Simulation summary

At the r2SCAN meta-GGA level, tetragonal AsLaZr (space group #139) shows a magnetic moment of 0.00 μB per formula unit.

According to SOGGA, tetragonal O6TaTiV (space group #102) (remark: other calculations of this phase find no net moment) has a magnetic moment of 2.00 μB per formula unit.